Calculated properties

| compound | space group | functional | result |
|---|---|---|---|
| CdMn2SnO6 | R3 | r²SCAN+U | density of states effective mass for electrons 3.2 m_0; CB effective density of states at 300 K 1.5e+20 cm^-3; CB1–CB2 separation within the CBM spin channel 0.56 eV; ΔE from CBM to opposite-spin CBM 0.96 eV; hole effective mass mh* 1.1 m_0; hole DOS mass mdh 2.1 m_0 |
| Sc4GeBiSe2 | P2/m | r2SCAN meta-GGA | absolute value of the nuclear quadrupole coupling constant of bismuth 42.7 MHz; frequency of the uppermost Bi NQR line 6.66 MHz |
| TaSn2S2Se4 | P3m1 | TASK | density of electronic states g(E) within roughly 0.2 eV on either side of the Fermi level 0.247 states/eV per atom |
| Li4ZnF7 | Cm | HSE06 hybrid DFT | maximum absolute site-projected moment within F spheres 0.24 μ_B; maximum absolute site-projected moment within Zn spheres 0.24 μ_B |